DFT results

* TaSr2N3 in C2/c, no. 15, tantalum vacancy: r2SCAN with HSE06 band edges unpaired electrons (charge +3) 0.00, unpaired electrons (charge +1) 0.00, unpaired electrons (charge 0) 1, unpaired electrons (charge -1) 0.00, unpaired electrons (charge -3) 0.00, unpaired electrons (charge -4) 1
* Cu3AgO2 in R-3m, no. 166, nitrogen substitutional on oxygen: r2SCAN with HSE06 band edges (remark: further charges may be stable) unpaired electrons (charge 0) 1, unpaired electrons (charge -1) 0.00
* In5RbS8 in C2/m, no. 12, fluorine substitutional on sulfur, Wyckoff position 4i (0.33, 0, 0.02): r2SCAN with HSE06 band edges (remark: further charges may be stable) unpaired electrons (charge +1) 0.00, unpaired electrons (charge 0) 1
* InAsS4 in I-4, S vacancy: r2SCAN+rVV10 with HSE06 band edges unpaired electrons (charge +2) 0.00, unpaired electrons (charge +1) 1, unpaired electrons (charge 0) 0.00, unpaired electrons (charge -1) 1, unpaired electrons (charge -2) 0.00
* Ta2Ca4O9 in P2_1/c, no. 14, titanium substitutional on tantalum, on the 4e position, fractional coordinates 0.33, 0.51, 0.16: r2SCAN with HSE06 band edges unpaired electrons (charge +2) 1, unpaired electrons (charge +1) 0.00, unpaired electrons (charge -1) 0.00, unpaired electrons (charge -2) 1
* In2Ba3P4 in C2/c, no. 15, oxygen substitutional on phosphorus, Wyckoff position 8f (0.16, 0.09, 0.57): r2SCAN+rVV10 with HSE06 band edges unpaired electrons (charge +1) 0.00, unpaired electrons (charge 0) 1, unpaired electrons (charge -1) 0.00
* ordered Sc2Se0.5S2.5 in C2/m, no. 12, nitrogen substitutional on selenium: r2SCAN with HSE06 band edges (remark: further charges may be stable) unpaired electrons (charge 0) 1, unpaired electrons (charge -1) 0.00
* GaGeO3 in P-31m, no. 162, chlorine substitutional on oxygen: r2SCAN with HSE06 band edges unpaired electrons (charge +1) 0.00, unpaired electrons (charge 0) 1, unpaired electrons (charge -1) 0.00
* SrGe2P2 in P4_2mc, no. 105, germanium vacancy, on the 4e position, fractional coordinates 0.33, 0.5, 0.37: r2SCAN with HSE06 band edges (remark: further charges may be stable) unpaired electrons (charge +2) 0.00, unpaired electrons (charge +1) 1, unpaired electrons (charge 0) 0.00, unpaired electrons (charge -4) 0.00
* Nb2Sr4O9 in P6_3/m, no. 176, fluorine substitutional on oxygen, site multiplicity 6, Wyckoff letter h, frac. coords 0.45 0.04 0.25: r2SCAN with HSE06 band edges unpaired electrons (charge +1) 0.00, unpaired electrons (charge 0) 1, unpaired electrons (charge -1) 0.00
* calcium indium sulfide (CaIn2S4) in Cccm, no. 66, calcium antisite on the indium site: r2SCAN with HSE06 band edges unpaired electrons (charge +1) 0.00, unpaired electrons (charge 0) 1, unpaired electrons (charge -1) 0.00
* CoBO3 in R-3c, no. 167, silicon substitutional on boron: r2SCAN with HSE06 band edges unpaired electrons (charge +1) 0.00, unpaired electrons (charge 0) 3